Computed values

compound  space group  method  magnetic moment per formula unit [μB]
monoclinic double perovskite CaMoO6Sr2  -  hybrid DFT (HSE06)  0.00
AgAuCl2  C2/m  optB86b-vdW  0.00